* Ti4Sb2P (Pbam, No. 55): r²SCAN free-carrier plasma energy without interband screening 1.91 eV, smallest principal Drude plasma energy ħω_p 1.65 eV, lowest plasmon energy 17.92 eV, fraction of incident sunlight absorbed by an opaque specimen 49 %, luminous transmittance of a 10 nm thick film 29 %, bandwidth of hyperbolic dispersion 0.00 eV
* BaMg4Ag2 (R-3m): r²SCAN free-carrier plasma energy without interband screening 5.03 eV, smallest principal Drude plasma energy ħω_p 2.93 eV, lowest plasmon energy 8.32 eV, −ε′/ε″ (633 nm) 0.77, fraction of incident sunlight absorbed by an opaque specimen 27 %, luminous transmittance of a 10 nm thick film 27 %